Formula; Symmetry; Theory; Directionally averaged hole effective mass (harmonic mean) [m_e]; Energy difference ΔE with respect to the Fmm2 ordered configuration [meV per atom]
CdAg₂SiSe₂Te₂; Pc; r2SCAN; 0.308; -7.605